DFT results

Compound	Symmetry	Method	Result
Cd5STe3Se	P1	BEEF-vdW	conventional cell volume 335.0 Å³; number of formula units Z 1
GaAl4BAs6	Cm	r2SCAN	conventional cell volume (24 atoms) 510.2 Å³
CuIn₅S₄Se₄	P4̄2m, No. 111	r2SCAN	conventional cell volume (14 atoms) 369.7 Å³
TiRh₂	Pnma, No. 62	r2SCAN	conventional cell volume (12 atoms) 170.9 Å³
Pb2CO2	I-4m2	PBE+D3(BJ)	conventional cell volume (Z = 2) 164.0 Å³
cubic PbHfO3	Pm-3m	rVV10	conventional cell volume (5 atoms) 72.18 Å³
HfSi₂N₄	Pm, No. 6	GFN1-xTB (tight binding)	conventional cell volume (14 atoms) 176.3 Å³
Sn3Te2Se	P-3m1	r2SCAN+rVV10	conventional cell volume 180.7 Å³; number of formula units Z 1
Ga₄Ge	R3̄m, No. 166	vdW-DF2	conventional cell volume (hexagonal axes) 1296 Å³; number of atoms in the cell 45; volume per atom 28.80 Å³
MgZn₂O₃	P6₃mc, No. 186	PBEsol	conventional cell volume (12 atoms) 142.3 Å³
CuAu-type InGaAs₂	-	revTPSS	conventional cell volume 102.5 Å³; number of formula units Z 1
Gd2YAg2Al	I4mm	PBEsol	conventional cell volume (24 atoms) 557.9 Å³; volume per atom 23.25 Å³